Calculations on PdCu6Ge [P-6m2, no. 187] with r²SCAN yield a formation energy of -0.05 eV/atom.

With r2SCAN+rVV10, we obtain for RhGe2Te2Se2 [C2/m, no. 12] an interband ε2 (0.5 eV) of 29, an interband ε2 (0.75 eV) of 18, an interband ε2 (1 eV) of 8.2, an interband ε2 (1.25 eV) of 4.8, an interband ε2 (1.5 eV) of 7.4 and an interband ε2 (2 eV) of 21.

Calculations on R-3m Bi2Se3(0001) on P-3m1 Li2CeN2(0001) with r2SCAN+rVV10 yield a work of separation of 0.48 J/m² and a shortest distance across of 2.53 Å.

With r²SCAN, we obtain for CaYCu4 [Imm2] an interband ε2 (0.5 eV) of 93, an interband ε2 (0.75 eV) of 40, an interband ε2 (1 eV) of 33, an interband ε2 (1.25 eV) of 29, an interband ε2 (1.5 eV) of 22 and an interband ε2 (2 eV) of 14.

Calculations on CaScAs [P4/nmm, no. 129] with r²SCAN yield a mean Bader basin volume (Ca) of 15.1 Å³, a mean Bader basin volume (Sc) of 17.2 Å³ and a mean Bader basin volume (As) of 38.1 Å³.

With HSE06+SOC, we obtain for holes in Ba4Ta2WO12 [R3m] a highest power factor over relaxation time (300 K) of 18 ×10¹⁰ W/(m K² s), a highest power factor over relaxation time (600 K) of 25 ×10¹⁰ W/(m K² s) and a highest power factor over relaxation time (900 K) of 26 ×10¹⁰ W/(m K² s).

Calculations on TaAu3 [P4/mmm, no. 123] with r²SCAN yield a lowest plasma frequency of any direction of 5.15 eV, a highest plasma frequency of any direction of 7.16 eV, a plasma frequency along a of 7.16 eV, a plasma frequency along b of 7.16 eV, a plasma frequency along c of 5.15 eV and a root-mean-square Fermi velocity of 7.47 10⁵ m/s.

Calculations on B11 ZrAg [P4/nmm] with r²SCAN yield a resistivity at 300 K (a) of 15 μΩ cm and a resistivity at 300 K (c) of 18 μΩ cm.

Calculations on Nb3Ir2In3 [P-62m, no. 189] with r²SCAN yield a nearest neighbours (Nb–Ir) of 2.75 Å and a nearest neighbours (In–In) of 2.94 Å.

Calculations on TaOBr3 [C2/m, no. 12] with r2SCAN+rVV10 shifted to the HSE06 gap yield a refractive index at long wavelengths of 2.20, an electronic permittivity of 4.86, a refractive index at 589 nm of 2.33, a birefringence at long wavelengths of 0.168, a birefringence at 589 nm of 0.215 and a Abbe number of 12.

With HSE, we obtain for Li4Sn3S8 [R-3m, no. 166] a calculated band gap of 1.91 eV.

Calculations on Rb2TiTeO6 [R3] with r²SCAN yield an energy above hull of 9 meV/atom, a cohesive energy of 4.62 eV/atom, a density of 4.61 g/cm³ and a formation energy with spin-orbit coupling of -2.069 eV/atom.

With GAM, we obtain for a neutral missing Ca atom in CaAg5In [I-4m2, no. 119] (28-atom host supercell, chemical potentials taken from the elemental phases) (remark: doubtful: it includes the strain energy of another functional's geometry) a formation energy of 1.13 eV.

Calculations on a neutral Al-on-Si antisite defect in NaAlSi [P4/nmm, no. 129] (24-atom host supercell, chemical potentials taken from the elemental phases) with PET-OMAD-S (machine-learned potential) yield a formation energy of 0.84 eV.

With HSE, we obtain for the (100) ordered PtGe0.5Sn0.5 surface [Pmmn, no. 59] (11.9 Å slab) a work function of 4.67 eV.

Calculations on Sm at the Zr position in c-Zr3N4 [I-43d, no. 220] (atomic chemical potentials pinned by the products of host decomposition) with r2SCAN with HSE06 band edges yield a formation energy with Fermi level at valence band top (charge 0) of 2.72 eV and a formation energy with Fermi level at valence band top (charge -1) of 2.73 eV.